DFT results

crystal, space group, case, measured, functional, remark, result
Rb5LiO2Te, P4/mmm, -, -, r2SCAN+rVV10, -, energy above hull (E_hull) 41 meV atom⁻¹; cohesive energy 2.83 eV/atom; D_calc 3.41 g/cm3; spin-orbit-corrected formation energy per atom -1.275 eV/atom
TmNiGa, Pnma, -, -, DFT (r2SCAN), -, "absorption cross section per particle volume (C_abs/V) for a small sphere immersed in water, 400 to 700 nm 19 μm²/μm³; absorption cross section per particle volume (C_abs/V) for a small sphere immersed in water, 700 to 1350 nm 5.8 μm²/μm³"
Rh5Pt6Zn, Immm, -, -, DFT (r2SCAN), -, net magnetic moment μ 0.28 μB/atom
Ni3MnTe8, C2/m, -, -, hybrid DFT (HSE06), -, calculated bandgap 0.00 eV
GdRu2Si2, I4/mmm, -, -, DFT (r2SCAN), -, ε_2^inter(0.5 eV) 28; ε_2^inter(0.75 eV) 26; ε_2^inter(1 eV) 19; ε_2^inter(1.25 eV) 14; ε_2^inter(1.5 eV) 10; ε_2^inter(2 eV) 15
Rh6ZnIn5, Cmmm, -, -, DFT (r2SCAN), -, average QTAIM charge of Rh -0.66 e; average QTAIM charge of Zn 0.47 e; average QTAIM charge of In 0.70 e
In11S16, P-4m2, -, -, r2SCAN+rVV10, -, majority-minus-minority spin polarisation of the current 0.00 %; root mean square Fermi velocity 5.15 10⁵ m/s; minimum plasma energy ħω_p over all directions 1.85 eV; ρλ product 64.3 10⁻¹⁶ Ω m²; ρ × λ (best axis) 60.9 10⁻¹⁶ Ω m²; resistivity times electron mean free path along the axis where the product is largest 72.4 10⁻¹⁶ Ω m²
Sr2Au2NiO2Se2, I4/mmm, on the lattice of Sr2Ag2NiO2Se2, -, AM05, -, net magnetic moment μ 0.04 μB/atom
Ti2SnS4, C2/m, -, -, hybrid DFT (HSE06), -, calculated bandgap 0.00 eV
orthorhombic BaZnF4(010) deposited on cubic IrP3(110), -, -, -, r2SCAN+rVV10, -, work of separation 0.741 J/m²; shortest nearest-neighbor distance across the interface 2.21 Å; interface dipole Δ -1.00 eV
vanadium-gallium (V3Ga), Cmcm, -, -, DFT (r2SCAN), -, CIELAB lightness L* 79; color coordinate a* 3; b* coordinate in CIELAB colour space -1; chroma C* 3
CaMg3Ga2, Immm, -, -, DFT (r2SCAN), -, hyperbolic bandwidth 0.00 eV; interband ε_2 averaged over 800–2500 nm 24
"ErSi on top of Si(001), with Mg segregated at the interface", -, -, -, r2SCAN with HSE06 band edges, this method failed its lab check; 4f levels left out, barrier height Φ_Bn 0.37 eV; barrier height Φ_Bp 0.75 eV
AgGaGe2O6, C2/c, -, -, DFT (r2SCAN), -, principal EFG component V_zz at the Ag site 11.3 ×10²¹ V/m²; EFG asymmetry parameter η at the Ag site 0.83; principal EFG component V_zz at the Ga site -6.46 ×10²¹ V/m²; EFG asymmetry parameter η at the Ga site 0.20; Ga quadrupolar coupling constant C_Q (absolute value) 26.7 MHz; position of the highest-frequency peak in the gallium NQR spectrum 13.4 MHz
Ca4Bi2O, I-42d, -, -, hybrid DFT (HSE06), -, calculated bandgap 0.99 eV
KNa2PbF8, P2/m, -, -, DFT (r2SCAN), -, net magnetic moment μ 0.00 μB/atom
PbMgBr4, P2/m, -, -, hybrid DFT (HSE06), -, "calculated minimum direct band gap 4.39 eV; calculated fundamental gap including spin–orbit effects 3.27 eV; calculated direct gap E_g,dir with spin-orbit coupling included 3.68 eV"
C12H12CuN10O2, P21/c, -, -, r2SCAN+rVV10, -, principal EFG component V_zz at the Cu site -14.8 ×10²¹ V/m²; EFG asymmetry parameter η at the Cu site 0.11; Cu quadrupolar coupling constant C_Q (absolute value) 78.9 MHz; position of the highest-frequency peak in the copper NQR spectrum 39.5 MHz; principal EFG component V_zz at the O site -12.2 ×10²¹ V/m²; EFG asymmetry parameter η at the O site 0.88
SrHfGe2O7, C2, at 600 K, -, DFT (r2SCAN), -, 3rd-order/2nd-order force ratio in percent for thermal displacements with classical statistics 21; four-phonon percentage of the total scattering rate of heat-carrying phonons 25; coherence contribution to lattice thermal conductivity in percent 30
La4SbO4I, P2/m, -, -, r2SCAN+D4, -, D_calc 6.35 g/cm3; E_hull (compound itself excluded from the hull) 122 meV atom⁻¹
Rb6Si2OS6, P21/c, -, -, r2SCAN+rVV10, -, per-atom electron population of the occupied S(3p) states 5.0; band center ε_3p − E_VBM of occupied S states -1.11 eV
Nb5SiAs2, C2/c, "neutral Vac_Si center, 32-atom cell, from the pure elements", -, hybrid DFT (HSE06), doubtful: it includes the strain energy of another functional's geometry, E_f 3.12 eV
SnMo3S6Te2, P3m1, -, -, r2SCAN+D3(BJ), -, density of states N(E) averaged over approximately E_F ± 0.4 eV 0.099 states/eV per atom
TiZnAl, Imma, -, -, DFT (r2SCAN), -, 44 component of the elastic stiffness tensor in Voigt notation 84.2 GPa; 55 component of the elastic stiffness tensor in Voigt notation 85.3 GPa; 66 component of the elastic stiffness tensor in Voigt notation 97.0 GPa
Ta4BSe5, C2/m, -, -, DFT (r2SCAN), -, principal EFG component V_zz at the B site -0.46 ×10²¹ V/m²; EFG asymmetry parameter η at the B site 0.28; B quadrupolar coupling constant C_Q (absolute value) 0.447 MHz; position of the highest-frequency peak in the boron NQR spectrum 0.226 MHz
MgSn2S3, Immm, on the lattice of MgPb2S3, -, hybrid DFT (HSE06), -, calculated bandgap 0.55 eV
YRu4Si2, P42/mnm, -, -, DFT (r2SCAN), "metallic, and in good metals electrons carry most of the heat", bulk/shear modulus ratio 3.12; longitudinal sound velocity v_L 6.03 km s⁻¹; speed of sound (transverse waves) 2.85 km s⁻¹; v_m 3.21 km s⁻¹; θ_D 385 K; minimal lattice thermal conductivity (k_min) 1.1 W/(m K)
Nb2RhPt(001) slab, I4/mmm, terminated by a half layer of RhPt over 2 Nb, -, DFT (r2SCAN), -, specific surface energy 2.64 J/m²
SrCaB12O8N8, C2, -, -, hybrid DFT (HSE06), -, net magnetic moment μ 0.00 μB/atom
CaAg6Ge2, P4/mmm, -, -, DFT (r2SCAN), -, spectral reflectance R(λ) at 450 nm 58 %; spectral reflectance R(λ) at 550 nm 61 %; spectral reflectance R(λ) at 633 nm 61 %; spectral reflectance R(λ) at 650 nm 62 %
orthorhombic ZnSb, Pbca, -, hole mass = 0.53 m_e (orthorhombic), r2SCAN+rVV10, -, density-of-states mass of conduction electrons 0.11 m₀; effective density of states in the conduction band at 300 K 8.7e+17 cm⁻³; energy separation to the next conduction band 0.63 eV; m_h* 0.24 m₀; density of states effective mass of holes 0.45 m₀; hole effective density of states (Nv) at 300 K 7.5e+18 cm⁻³
CuFe2Ti3(PO4)6, P1, -, -, r2SCAN+U, -, magnetisation μ_0M 0.19 T